First-principles data

A (10-11)-oriented surface of Li₁₃Sn₅ [No. 164] (a half layer of Sn termination above Li, Li, Li, Li, Sn, Li, Li and Sn) was studied in r2SCAN, where its work function φ equals 3.1 eV.

Within r²SCAN+rVV10, a (210)-oriented surface of ordered AlSb₀.₇₅As₀.₂₅ [No. 215] (a half layer of Al termination above 2 Sb) is found to have a work function φ of 4.6 eV.

Within r2SCAN, a (110)-oriented surface of GaIrTiZn [No. 216] (8.6 Å thin film) is found to have a work function φ of 4.5 eV.

A (105)-oriented surface of As₂Pd₂Pr [No. 139] was studied in PBEsol, where its work function φ equals 3.6 eV.

A (40-1)-oriented surface of Cd₇Pt₄Sr₃ [No. 12] was studied in r2SCAN, where its work function φ equals 2.9 eV.

Within HSE06, a (11-20)-oriented surface of AgBa₂Cu [No. 160] (9.2 Å thin film) is found to have a work function φ of 2.5 eV.

Within SOGGA, a (110)-oriented surface of Pd₅Zn₆ [No. 12] (10.5 Å thin film) is found to have a work function φ of 4.2 eV.

Within LDA, a (001)-oriented surface of Al₈Ir₂Rh [No. 71] (17.1 Å thin film) is found to have a work function φ of 4.6 eV.

Within r2SCAN, a (100)-oriented surface of Be₅Pd [No. 216] (2 Be termination above Pd) is found to have a work function φ of 4.8 eV.

A (331)-oriented surface of fcc copper was studied in r2SCAN, where its work function φ equals 4.5 eV. Experimentally, Cu (Fm-3m) has a work function of 4.4 eV (clean surface).

A (010)-oriented surface of Al₄NdNi [No. 63] (Al termination above Nd) was studied in r2SCAN, where its work function φ equals 4.0 eV.

A (110)-oriented surface of Cr₃Rh [No. 223] (a half layer of Rh termination above Cr) was studied in r2SCAN, where its work function φ equals 4.1 eV.

Within r²SCAN+rVV10, a (110)-oriented surface of D03 Ta₃W is found to have a work function φ of 4.9 eV.

Within r2SCAN, the (001) surface of Cu3Si [I4/mmm] (ending in CuSi over 2 Cu) is found to have a work function φ of 4.8 eV.

Within r2SCAN, a (201)-oriented surface of AgAuO₄Sr₂ [No. 12] (O termination above Sr₂AgAuO₂) is found to have a work function φ of 3.9 eV.

Within r2SCAN, a (110)-oriented surface of CeIr₂ [No. 227] (CeIr termination above Ir) is found to have a work function φ of 3.0 eV.

Within r²SCAN+rVV10, a (01-12)-oriented surface of Sn₅Te₆ [No. 166] (Sn termination above Te, Te, Te, Sn, Sn and Sn) is found to have a work function φ of 4.6 eV.

Within r2SCAN, a (11-21)-oriented surface of AlB2-type yttrium diboride [No. 191] is found to have a work function φ of 2.5 eV.

The (010) surface of W2GeSi3 [Immm] (7.9 Å film) was studied in PBEsol, where its work function φ equals 4.4 eV.

The (0001) surface of TbAuIn [P-62m] (ending in Au2In3 over Tb3Au) was studied in r2SCAN, where its work function φ equals 4.4 eV.

Within r2SCAN, a (10-10)-oriented surface of Ga₃PdU₂ [No. 194] is found to have a work function φ of 3.2 eV.

Within vdW-DF-cx, a (10-10) film of MnNi5 (about 7 Å thick ({11-20} on the underlying hexagonal axes)) is found to have a work function φ of 4.3 eV.

Within PBEsol, Bi substituting for Se (next to 1 Sn and 2 Ta) in a sheet of TaSnSSe3 (8.33% Bi) (remark: doubtful) is found to have a work function φ of 5.2 eV.

Within r2SCAN, a (001) film of Ca8Mg2Rh (about 13 Å thick (on the ordered crystal's own axes)) is found to have a work function φ of 2.9 eV.

A (110)-oriented surface of In₂OY₆ [No. 225] (a half layer of Y termination above Y₂In₂O) was studied in r2SCAN, where its work function φ equals 2.8 eV.

A (001)-oriented surface of Au₃Ga₄SiSr₂ [No. 115] (a half layer of Au termination above Sr) was studied in r2SCAN, where its work function φ equals 3.2 eV.

Within r2SCAN, the (001) surface of Ti7P4 [C2/m] (ending in Ti over Ti and P) is found to have a work function φ of 3.5 eV.

Within r2SCAN, a (110)-oriented surface of ordered W₀.₁Mo₀.₉ [No. 123] (6.6 Å thin film) is found to have a work function φ of 4.8 eV.

A (211)-oriented surface of B₆CoScV [No. 51] (treated as non-magnetic) was studied in r2SCAN, where its work function φ equals 4.5 eV.

Within r2SCAN, the (10-12) surface of YPt2In [P63/mmc] is found to have a work function φ of 3.8 eV.

Within PBEsol, the (10-11) surface of ZrBeSi [P63/mmc] is found to have a work function φ of 3.8 eV.

A (001)-oriented surface of Cu₂GeSe₃ (copper germanium selenide) [No. 9] (2 Cu termination above Ge) was studied in r2SCAN, where its work function φ equals 4.7 eV.